DFT results

Sc4Pd3PtSb4 (scandium palladium platinum antimonide) (P-43m) by DFT-PBEsol => unit-cell volume 249.7 Å³, number of formula units Z 1
NbPt2Ni intermetallic (I4/mmm) by HISS => conventional cell volume (Z = 2) 113.7 Å³, volume per atom 14.21 Å³
TlAuSe (thallium gold selenide) (Cmcm) by DFT-HSE06 => unit cell volume 366.2 Å³, number of formula units Z 4
Cs3Li2F6 (cesium lithium fluoride) (I4/mmm) by DFT-r2SCAN => unit cell volume (22 atoms) 410.5 Å³, volume per atom 18.66 Å³
Pd7Sb (Fm-3m) by r2SCAN+SOC => volume of the conventional unit cell 496.7 Å³, number of formula units Z 4
TiBe4Al (F-43m) by DFT-r2SCAN => unit cell volume (24 atoms) 255.4 Å³
Mo2RuCu intermetallic (P4mm) by PET-OMAD-S (machine-learned potential) => unit cell volume (4 atoms) 55.78 Å³
magnesium germanium diphosphide (MgGeP2) (P-4m2) by PET-OMat-S (machine-learned potential) => cell volume V 90.15 Å³, number of atoms in the cell 4, volume per atom 22.54 Å³